Computed values

With r2SCAN+U, we obtain for NiScTeO6 [P4_2nm, #102] an energy above hull of 93 meV/atom, a density of 5.46 g/cm³ and a formation energy with spin-orbit coupling of -1.851 eV/atom.

With hybrid DFT (HSE06), we obtain for MgZnGeO4 [Imma] (on the lattice of MgZnSnO4) a calculated band gap of 3.52 eV.

With hybrid DFT (HSE06), we obtain for CdHfO3 [R-3, #148] ((10-10) biaxial strain, ε∥ = +2.4%, ε⊥ = 0) a lowest optical phonon at the zone centre (negative if imaginary) of 87.21 cm⁻¹.

With EAM (force field), we obtain for MoNi3 [P6_3/mmc, #194] (remark: without LO-TO splitting) a highest zone-center phonon frequency of 288 cm⁻¹.

Calculations on Sr5Pt2Au [I4/mcm, #140] with DFT (r2SCAN) yield an electrons per atom (filled shells, Pt 5d) of 9.5, a band centre from the Fermi level (filled shells, Pt 5d) of -2.92 eV, an electrons per atom (filled shells, Au 5d) of 9.9 and a band centre from the Fermi level (filled shells, Au 5d) of -4.39 eV.

With DFT (r2SCAN), we obtain for La2AlRhO6 [Fm-3m, #225] an energy above hull of 66 meV/atom, a cohesive energy of 6.33 eV/atom and a density of 7.25 g/cm³.

With DFT (r2SCAN), we obtain for HfZr2Ni3PdAs4 [Pm, #6] a resistivity times mean free path along worst axis of 180 ×10⁻¹⁶ Ω m².

Calculations on Cu2InAlSe3S [P1] (at 300 K) with DFT (r2SCAN) yield a frequency below which heat is carried in 100 nm grains (50%) of 42 cm-1 and a frequency below which heat is carried in 100 nm grains (90%) of 73 cm-1.

With DFT (r2SCAN), we obtain for IrPtCuGa [F-43m, #216] a volume of 13.6 Å³ per atom.

Calculations on MoAgSi2 [P4mm, #99] with DFT (r2SCAN) yield a formation energy of 0.00 eV per atom.

Calculations on Ba3Rh3Al2 [P-62m, #189] with vdW-DF3-opt2 yield a volume of 27.2 Å³ per atom.

Calculations on the crystalline ScTiN2/amorphous HfO2 interface, interfacial oxygen 7 nm⁻² with DFT (r2SCAN) (remark: a learned potential made the glass; this method failed its lab check) yield an effective work function of 3.527 eV.

Calculations on the In0.125Al0.625Ga0.25N/InxGa1−xN (x = 0.25) interface on a (0001) GaN substrate with HSE06 + spin-orbit coupling (remark: this method failed a lab check: barrier for holes) yield a hole barrier from the first layer into the second of -0.517 eV.

Calculations on MgSc3Au2 [P4/mmm, #123] with DFT (r2SCAN) yield a density of states within about 0.2 eV of the Fermi level of 0.740 states/eV per atom.

Calculations on Tl2MnCr3F12 [R-3m] with r2SCAN+U yield a states at Fermi level with spin-orbit coupling of 0.22 per eV per atom.

With AM05, we obtain for Cu2Si3 [P-3m1] a formation energy of 0.18 eV per atom.

Calculations on the (102) surface of Be2Si5N8 [P-42m, #111] with DFT (r2SCAN) yield a surface energy of 3.03 J/m².

Calculations on a random solid solution of BxIr1−xAs (x = 0.933) [F-43m, #216] with DFT (r2SCAN) yield a formation energy of -0.03 eV per atom.

With hybrid DFT (HSE06), we obtain for MnIn3Br5 [I4/mcm, #140] a calculated band gap of 2.27 eV.

Calculations on SiGe (110) covered by YNi with DFT (r2SCAN) yield an interface energy of -1.04 J/m².

With SevenNet-0 (machine-learned potential), we obtain for Sr2NiGe [R3m, #160] a lowest optical phonon at the zone centre (negative if imaginary) of 61.33 cm⁻¹.

With DFT (r2SCAN), we obtain for MgGa2GeO6 [P2/c, #13] a volume of 10.7 Å³ per atom.

With vdW-DF2, we obtain for NaLiCa2Cl6 [R3, #146] (remark: doubtful: it includes the strain energy of another functional's geometry) a formation energy of -2.50 eV per atom.

Calculations on cubic perovskite CaVO3 with r2SCAN+rVV10 yield a net magnetic moment of 0.19 μB per atom.